## Bi3O4Br (No. 123)
LDA results
lowest optical phonon at the zone centre (negative if imaginary): 57.60 cm⁻¹
mean electronic relative permittivity: 6.866
long-wavelength refractive index (mean over directions): 2.620
birefringence (extraordinary less ordinary index): -0.182

## PtNiSr3O6 (No. 167), (11-20) facet, 2 Sr termination above 2 O, from the bulk band edges
r2SCAN+U results
surface ionization energy: 3.09 eV